Q: What does DFT-r2SCAN give for monoclinic Y2Fe14Ga3C2 (C2/m)?
A: The elongation of the crystal's equilibrium form is 1.052, the equilibrium crystal shape (ECS) flatness is 1.01, the fractional area of the dominant set of symmetry-equivalent faces on the Wulff polyhedron is 16 %, the area-weighted mean surface energy from the Wulff construction is 1.99 J m⁻², the formation energy of a 5 nm nanoparticle is 0.097 eV per atom and the ECS sphericity is 0.96.

Task: estimate the DFT-r2SCAN result for orthorhombic ScGe3 (Cmcm).
Answer: elongation of the crystal's equilibrium form 1.07, equilibrium crystal shape (ECS) flatness 1.04, fractional area of the dominant set of symmetry-equivalent faces on the Wulff polyhedron 30 %, area-weighted mean surface energy from the Wulff construction 0.992 J m⁻², formation energy of a 5 nm nanoparticle -0.241 eV per atom and ECS sphericity 0.96

Task: estimate the r2SCAN+rVV10 result for orthorhombic Rb2Na3InO4 (Pnnm).
Answer: elongation of the crystal's equilibrium form 1.4, equilibrium crystal shape (ECS) flatness 1.24, fractional area of the dominant set of symmetry-equivalent faces on the Wulff polyhedron 58 %, area-weighted mean surface energy from the Wulff construction 0.55 J m⁻², formation energy of a 5 nm nanoparticle -1.491 eV per atom and ECS sphericity 0.86

Task: estimate the DFT-r2SCAN result for lithium niobite (LiNbO2).
Answer: elongation of the crystal's equilibrium form 1, equilibrium crystal shape (ECS) flatness 1.48, fractional area of the dominant set of symmetry-equivalent faces on the Wulff polyhedron 40 %, area-weighted mean surface energy from the Wulff construction 1.61 J m⁻², formation energy of a 5 nm nanoparticle -2.486 eV per atom and ECS sphericity 0.87

Task: estimate the DFT-r2SCAN result for Ba2Fe2OSe2F2 (I4/mmm).
Answer: elongation of the crystal's equilibrium form 1, equilibrium crystal shape (ECS) flatness 1.01, fractional area of the dominant set of symmetry-equivalent faces on the Wulff polyhedron 43 %, area-weighted mean surface energy from the Wulff construction 0.52 J m⁻², formation energy of a 5 nm nanoparticle -2.234 eV per atom and ECS sphericity 0.95